First-principles data

[DFT (PBE)] CsLaSeTe [#25]: unit cell volume (Z = 1) = 215.5 Å³
[DFT (r2SCAN)] VCoAs [#216]: unit cell volume = 166.9 Å³, number of atoms in the cell = 12
[hybrid DFT (HSE06)] Cr3VCN [#44]: unit cell volume (12 atoms) = 113.1 Å³
[DFT (r2SCAN)] rock-salt ScN [Fm-3m]: unit cell volume (Z = 4) = 91.73 Å³
[DFT (PBE)] TiV2NbS8 [#35]: unit cell volume (24 atoms) = 451.2 Å³
[DFT (PBEsol)] NaScCdF6 [#143]: unit cell volume (9 atoms) = 99.01 Å³
[r²SCAN+rVV10] CsPd2As2 [#12]: unit cell volume = 259.4 Å³, number of atoms in the cell = 10
[DFT (r2SCAN)] monoclinic gadolinium orthoniobate: unit cell volume (Z = 4) = 304.7 Å³, volume per atom = 12.70 Å³
[PET-OMat-S (machine-learned potential)] Ag7CuAu [Cm]: unit cell volume = 309.9 Å³, number of formula units Z = 2
[r²SCAN+rVV10] AlTiN2 [#166]: unit cell volume (hexagonal axes) = 106.6 Å³, number of formula units Z = 3
[DFT (r2SCAN)] PbSi3C2Ge2 [#35]: unit cell volume (Z = 2) = 269.7 Å³, volume per atom = 16.86 Å³
[DFT (PBEsol)] Sc4C2SbP [#38]: unit cell volume = 262.8 Å³, number of formula units Z = 2
[MACE-MPA-0 (machine-learned potential)] Ni2AuCuIn2 [#156]: unit cell volume (6 atoms) = 94.30 Å³
[DFT (r2SCAN)] Nb2Ru5GaB2 [#127]: unit cell volume (20 atoms) = 255.2 Å³, volume per atom = 12.76 Å³
[rSCAN] Mg2SeS [#26]: unit cell volume = 194.0 Å³, number of formula units Z = 2
[GFN1-xTB (tight binding)] ordered Ge0.7Si0.3 [#160]: unit cell volume (hexagonal axes) = 708.4 Å³, number of atoms in the cell = 30